First-principles data

[MACE-MPA-0 (machine-learned potential)] Li2MgC2O6 (space group R-3): conventional cell volume (hexagonal axes) = 316.0 Å³, number of formula units Z = 3
[r2SCAN] Ta₃Rh₂Ir (space group P4/mmm): volume of the conventional unit cell = 94.08 Å³, number of atoms in the cell = 6
[PBEsol] Li2CaBr4 (space group C2/m): unit-cell volume = 388.7 Å³, number of atoms in the cell = 14, volume per atom = 27.76 Å³
[PBEsol] Sn₂TeSeO₁₀ (space group C2): conventional cell volume (Z = 2) = 423.1 Å³
[r2SCAN] Ca2Ni7 (space group R-3m): conventional cell volume (hexagonal axes) = 751.7 Å³, number of formula units Z = 6
[r2SCAN] BaNiP (space group Cmce): volume of the conventional unit cell = 539.3 Å³, number of formula units Z = 8, volume per atom = 22.47 Å³
[PET-OMat-S (machine-learned potential)] SrNiRuSiGe (space group C222₁): unit cell volume = 363.8 Å³, number of atoms in the cell = 20
[HSE06] La₂Au₂AlInGa₄ (space group Pmm2): cell volume V (10 atoms) = 214.0 Å³
[PBEsol] In₃GaO₆ (space group R32): unit cell volume (hexagonal axes) = 718.5 Å³, number of formula units Z = 6
[PBEsol] Ir₃Si₂ (space group P-3m1): unit-cell volume = 70.06 Å³, number of atoms in the cell = 5
[r²SCAN+U] Rb₃Co₃F₁₄ (space group C2/m): unit cell volume (Z = 2) = 707.6 Å³
[SevenNet-0 (machine-learned potential)] BaVNiSb₂ (space group I-4m2): unit cell volume (10 atoms) = 257.6 Å³
[MACE-MPA-0 (machine-learned potential)] Nb7W (space group Im-3m): volume of the unit cell = 286.5 Å³, number of formula units Z = 2, volume per atom = 17.91 Å³
[r2SCAN] CaMoO₄ (space group P4/nbm): unit cell volume (12 atoms) = 153.5 Å³
[r2SCAN] TaN (space group P-62m): cell volume V = 68.16 Å³, number of atoms in the cell = 6
[r²SCAN+rVV10] AuSbO₂ (space group P-1): volume of the conventional unit cell = 1150 Å³, number of formula units Z = 20, volume per atom = 14.37 Å³